Computed values

| crystal | space group | observed | theory | result |
|---|---|---|---|---|
| Al4Nb2Sc | I4/mmm, tetragonal | - | r²SCAN | shear modulus 84 GPa; Young's modulus 205 GPa |
| In3SnO6 | R-3 | - | r²SCAN | shear modulus 30 GPa; Young's modulus 75 GPa |
| GeOsS | P2_12_12_1, orthorhombic | - | r2SCAN+rVV10 | shear modulus 128 GPa; Young's modulus 309 GPa |
| Ti6C5 | C2/m, monoclinic | - | r²SCAN | shear modulus 173 GPa; Young's modulus 409 GPa |
| TaLi7O6 | R3, rhombohedral | - | r²SCAN | shear modulus 64 GPa; Young's modulus 160 GPa |
| FeAsP | P2_12_12_1, orthorhombic | - | r²SCAN | shear modulus 146 GPa; Young's modulus 339 GPa |
| B20 RhSi | P213 | density 8.513 g/cm³ (cubic) | r²SCAN | shear modulus 95.3 GPa; Young's modulus 253 GPa; Poisson ratio 0.33; density 8.48 g/cm³; hydrostatic bulk modulus 246 GPa; universal anisotropy index 0.04 |
| C12H8O2 | P2_1/c, monoclinic | - | r2SCAN+rVV10 | shear modulus 7.1 GPa; Young's modulus 18.4 GPa; Poisson ratio 0.30; density 1.51 g/cm³; hydrostatic bulk modulus 14.2 GPa; universal anisotropy index 1.5 |
| Ag3CuRh2O6 | C2/m | - | r²SCAN | shear modulus 38 GPa; Young's modulus 105 GPa |
| CoZr2Ge2 | C2/m, monoclinic | - | r²SCAN | shear modulus 88.8 GPa; Young's modulus 222 GPa; Poisson ratio 0.25; density 7.60 g/cm³; hydrostatic bulk modulus 147 GPa; universal anisotropy index 0.14 |
| ikunolite (Bi4S3) | - | - | r2SCAN+D4 | shear modulus 15 GPa; Young's modulus 38 GPa |
| V4Sr4O11 | C2, monoclinic | - | r²SCAN | shear modulus 59 GPa; Young's modulus 148 GPa |
| Zr2ScY | Amm2, orthorhombic | - | r²SCAN | shear modulus 39.6 GPa; Young's modulus 98.6 GPa; Poisson ratio 0.24; density 5.09 g/cm³; hydrostatic bulk modulus 64.1 GPa; universal anisotropy index 0.36 |
| Mn6LuGe6 | P6/mmm, hexagonal | - | r²SCAN | shear modulus 99.7 GPa; Young's modulus 241 GPa; Poisson ratio 0.21; density 8.37 g/cm³; hydrostatic bulk modulus 137 GPa; universal anisotropy index 0.11 |
| AlGa2Ir | Cmcm, orthorhombic | - | r²SCAN | shear modulus 28.7 GPa; Young's modulus 80.2 GPa; Poisson ratio 0.40; density 9.35 g/cm³; hydrostatic bulk modulus 120 GPa; universal anisotropy index 12 |
| CaTeF6 | Fm-3m, cubic | - | r²SCAN | shear modulus 21.4 GPa; Young's modulus 57.0 GPa; Poisson ratio 0.33; density 2.88 g/cm³; hydrostatic bulk modulus 56.8 GPa; universal anisotropy index 9.2 |
| Hf3GeN | Cmcm, orthorhombic | - | r²SCAN | shear modulus 102 GPa; Young's modulus 259 GPa |
| Zn3Ca2Ge | Pmc2_1, orthorhombic | - | r²SCAN | shear modulus 38.4 GPa; Young's modulus 93.6 GPa; Poisson ratio 0.22; density 4.72 g/cm³; hydrostatic bulk modulus 55.2 GPa; universal anisotropy index 0.35 |
| Ni2MgH3 | Cmce, orthorhombic | - | r²SCAN | shear modulus 63 GPa; Young's modulus 163 GPa |
| Ru2Sr2Si2C | C2/m, monoclinic | - | r²SCAN | shear modulus 46.0 GPa; Young's modulus 113 GPa; Poisson ratio 0.23; density 5.31 g/cm³; hydrostatic bulk modulus 65.1 GPa; universal anisotropy index 1.2 |
| AlIn2Sb3 | I-4m2, tetragonal | - | r2SCAN+rVV10 | shear modulus 25 GPa; Young's modulus 65 GPa |
| ZnSiAs2 | R3m, rhombohedral | ZnSiAs2 (chalcopyrite, I-42d): density 4.7 g/cm³ | r²SCAN | shear modulus 36.2 GPa; Young's modulus 92.5 GPa; Poisson ratio 0.28; density 4.64 g/cm³; hydrostatic bulk modulus 69.5 GPa; universal anisotropy index 0.56 |
| Au3PdBa2 | Pmm2, orthorhombic | - | r²SCAN | shear modulus 17.7 GPa; Young's modulus 47.9 GPa; Poisson ratio 0.35; density 9.65 g/cm³; hydrostatic bulk modulus 49.1 GPa; universal anisotropy index 0.58 |
| Cu3B2P3O15H3 | Cc, monoclinic | - | r²SCAN | shear modulus 49.7 GPa; Young's modulus 129 GPa; Poisson ratio 0.29; density 3.64 g/cm³; hydrostatic bulk modulus 99.3 GPa; universal anisotropy index 0.77 |